Simulation summary

Crystal  Symmetry  Theory  Result
monoclinic Na2CePuS4  P2/m, No. 10  r2SCAN  unit cell volume 195.0 Å³; number of atoms in the cell 8
tetragonal CoNiAg  I4mm, No. 107  r2SCAN  unit cell volume 77.81 Å³; number of formula units Z 2